Simulation summary

Task: estimate the r2SCAN with HSE06's shift result for glassy B<sub>30.2</sub>Si<sub>12.9</sub>O<sub>28.4</sub>N<sub>28.4</sub> (remark: a learned potential made the glass).
Answer: calculated Tauc optical gap 5.01 eV and refractive index at 633 nm 1.686

Task: estimate the r2SCAN+U shifted to the HSE06 gap result for monoclinic NbZrFeCaO<sub>7</sub> (Cc, No. 9).
Answer: n<sub>∞</sub> 2.14, ε<sub>∞</sub> 4.56, refractive index at 589 nm 2.20, Δn(λ → ∞) 0.080, double refraction for 589 nm light 0.087 and V-number 23

Q: What does r2SCAN+rVV10 give for K2Mn3Po4 (Ibam)?
A: The net magnetization is 0.00 Bohr magnetons per atom.

Q: What does r2SCAN+U+rVV10 give for trigonal MnAg<sub>2</sub>K<sub>3</sub>Br<sub>9</sub> (P-3m1, No. 164)?
A: The 4d-projected local density of states at the Fermi level per eV per silver atom is 0.51, the 3d-projected local density of states at the Fermi level per eV per manganese atom is 0.13 and the 4p-projected local density of states at the Fermi level per eV per bromine atom is 0.29.